With DFT-PBEsol, we obtain for AuPTe (No. 8) a unit cell volume (Z = 2) of 130.6 Å³ and a volume per atom of 21.77 Å³.
Calculations on Mo₄(P₄O₁₃)(PO₄)(P₂O₇) (No. 2) with r2SCAN+U yield a unit cell volume of 947.8 Å³, a number of formula units Z of 2 and a volume per atom of 13.54 Å³.